Simulation summary

Sc2SnTe in R-3m, temperature: 300
functional: self-consistent phonons (a learned potential corrected by r2SCAN+rVV10, on DFT's structure as the potential relaxed it when warm)
vibrational entropy at 300 K by SCPH in a potential corrected to r2SCAN: 144.8 J/(mol K)
temperature from which it is stable by SCPH in a potential corrected to r2SCAN: 0.0 K
anharmonicity σ, without zero-point motion, at 300 K by SCPH in a potential corrected to r2SCAN: 0.20

CsSi2O4(OH) in C2/m
functional: r2SCAN, harmonic
ratio of the lowest phonon gap's upper edge to its lower (1 if there is no gap) by r2SCAN: 1.19
zero-point energy by r2SCAN: 106.6 meV per atom
vibrational entropy at 298 K by r2SCAN: 177.3 J/(mol K)

KLiCrSe3 in P21/m
functional: DFT (r2SCAN)
energy above hull: 107 meV/atom
cohesive energy: 3.27 eV/atom
states at Fermi level: 0.33 per eV per atom
unenhanced Sommerfeld coefficient: 4.62 mJ/(mol K²)
density: 3.99 g/cm³

NbRhZn in P-62m
functional: DFT (r2SCAN)
energy above hull: 45 meV/atom
cohesive energy: 4.87 eV/atom
states at Fermi level: 0.82 per eV per atom
unenhanced Sommerfeld coefficient: 5.82 mJ/(mol K²)
density: 9.63 g/cm³

Sc6PdBi2 in P-62m
functional: DFT (r2SCAN)
energy above hull: 23 meV/atom
cohesive energy: 4.29 eV/atom
states at Fermi level: 0.70 per eV per atom
unenhanced Sommerfeld coefficient: 14.85 mJ/(mol K²)
density: 6.23 g/cm³
formation energy with spin-orbit coupling: -0.617 eV/atom

Ni5Te4 in I4/m
functional: DFT (r2SCAN)
energy above hull: 57 meV/atom
cohesive energy: 3.71 eV/atom
states at Fermi level: 0.71 per eV per atom
unenhanced Sommerfeld coefficient: 15.12 mJ/(mol K²)
density: 8.15 g/cm³
formation energy with spin-orbit coupling: -0.112 eV/atom

PdCo2Pt5Ni2 in P2/m, +2% axial strain in the [100] direction
functional: PBEsol+DMFT
electronic heat capacity coefficient γ: 129.5 mJ/(mol K²)

K3BAs2 in C2/c
functional: r2SCAN+rVV10
isochoric heat capacity (50 K): 68.4 J/(mol K)
isochoric heat capacity (100 K): 105.0 J/(mol K)
isochoric heat capacity (200 K): 127.8 J/(mol K)
isochoric heat capacity (298 K): 136.2 J/(mol K)
isochoric heat capacity (600 K): 144.6 J/(mol K)
isochoric heat capacity (1000 K): 147.6 J/(mol K)

C15b HfNi5
functional: r2SCAN+DMFT at 600 K with a fixed double counting
magnetic ions' share of the states at the poorer edge of the gap by DMFT, taken as 0 if there is no gap or a wide band sets it: 0.00 %
electronic heat capacity coefficient by DMFT: 23.16 mJ/(mol K²)

dinickel silicide (Ni2Si) in P-62m, (10-10) surface, thickness t = 5.5 Å
functional: PBEsol+DMFT
electronic heat capacity coefficient γ: 5.820 mJ/(mol K²)

NiI3 in P321
functional: PBEsol+DMFT
electronic heat capacity coefficient γ: 10.752 mJ/(mol K²)

Sc4Pd2AgIn in R-3m, under biaxial strain of -1% in the (11-20) plane
functional: PBEsol+DMFT
electronic heat capacity coefficient γ: 12.264 mJ/(mol K²)

orthorhombic CaNbO3, (001) surface, thickness t = 5.5 Å
functional: PBEsol+DMFT
electronic heat capacity coefficient γ: 8.800 mJ/(mol K²)

La5NiFe4O15 in C2/m
functional: r2SCAN+U
energy above hull: 10 meV/atom
states at Fermi level: 0.05 per eV per atom
unenhanced Sommerfeld coefficient: 3.0 mJ/(mol K²)
density: 6.72 g/cm³

MoCo2Pt, film, in (100) orientation,, ~7 Å thick
functional: PBEsol+DMFT
electronic heat capacity coefficient γ: 28.348 mJ/(mol K²)

VIrO4 in Cmmm
functional: PBEsol+DMFT
electronic heat capacity coefficient γ: 30.708 mJ/(mol K²)